Calculated properties

Sc4SnGeO4 (Cmmm)
functional: r2SCAN
conventional cell volume: 331.4 Å³
number of formula units Z: 2